First-principles data

We ran r2SCAN on V4C3 (space group #166) and found that its unit cell volume (hexagonal axes, Z = 3) is 204.1 Å³.

When Mn5Ni (space group #189) is calculated with MEAM (force field), the unit cell volume is 73.46 Å³ and the number of formula units Z is 1.

When NS2 (space group #102) is calculated with rev-vdW-DF2, the unit cell volume (24 atoms) is 460.1 Å³ and the volume per atom is 19.17 Å³.

We ran PBE+D3(BJ) on In3B5N8 (space group #156) and found that its unit cell volume is 181.9 Å³ and its number of atoms in the cell is 16.

When ThCdNAs (space group #166) is calculated with PET-OMat-S (machine-learned potential), the unit cell volume (hexagonal axes, Z = 6) is 509.6 Å³.

When Ta3NiPt (space group #42) is calculated with PBEsol (remark: doubtful: it relaxed to a cell whose proportions differ from the given one's by over 8%), the unit cell volume is 314.5 Å³ and the number of formula units Z is 4.

When TiAl2 (space group #63) is calculated with EAM (force field) (remark: doubtful: it relaxed to a cell whose proportions differ from the given one's by over 8%), the unit cell volume is 206.2 Å³, the number of atoms in the cell is 12 and the volume per atom is 17.18 Å³.

When L12 ScGa3 (space group #221) is calculated with LDA, the unit cell volume is 64.39 Å³, the number of atoms in the cell is 4 and the volume per atom is 16.10 Å³.

When LiBa2ReH6 (space group #225) is calculated with r2SCAN, the unit cell volume (Z = 4) is 520.8 Å³.

When Co2WSi3 (space group #115) is calculated with MACE-MPA-0 (machine-learned potential), the unit cell volume is 82.71 Å³ and the number of atoms in the cell is 6.

We ran r²SCAN+rVV10 on K4FeO3 (space group #146) and found that its unit cell volume (hexagonal axes, 24 atoms) is 479.3 Å³.

We ran r2SCAN on SrZn12 (space group #226) and found that its unit cell volume is 1695 Å³, its number of formula units Z is 8 and its volume per atom is 16.30 Å³.

We ran r2SCAN on CrW5O18 (space group #4) and found that its unit cell volume is 658.1 Å³ and its number of atoms in the cell is 48.

We ran r²SCAN+rVV10 on Be2CrF6 (space group #15) and found that its unit cell volume (36 atoms) is 413.3 Å³ and its volume per atom is 11.48 Å³.

We ran r2SCAN on CdZnSe2 (space group #26) and found that its unit cell volume is 205.2 Å³ and its number of formula units Z is 2.

We ran r2SCAN on Cu5Au2Zn2 (space group C2) and found that its unit cell volume (36 atoms) is 480.6 Å³ and its volume per atom is 13.35 Å³.

When Co3GaN (space group #221) is calculated with MACE-MPA-0 (machine-learned potential), the unit cell volume is 52.68 Å³ and the number of formula units Z is 1.

When Al8Sb7P (space group #216) is calculated with HSE06, the unit cell volume is 1800 Å³, the number of formula units Z is 4 and the volume per atom is 28.12 Å³.

We ran r2SCAN on Ni2ZrS4 (space group #8) and found that its unit cell volume is 244.7 Å³ and its number of atoms in the cell is 14.

We ran PET-OMat-S+D3(BJ) (machine-learned potential) on BiInS3 (space group #36) and found that its unit cell volume (20 atoms) is 528.1 Å³.

We ran BEEF-vdW on spinel cadmium chromium sulfide and found that its unit cell volume is 1119 Å³, its number of atoms in the cell is 56 and its volume per atom is 19.98 Å³.

When YScSi3 (space group #59) is calculated with r2SCAN, the unit cell volume (Z = 2) is 194.5 Å³.

When VPt2Se4Te2 (space group #12) is calculated with r²SCAN+rVV10, the unit cell volume is 409.1 Å³ and the number of atoms in the cell is 18.

When C10H18MgN12O6 (space group #2) is calculated with r²SCAN+rVV10, the unit cell volume is 417.8 Å³ and the number of formula units Z is 1.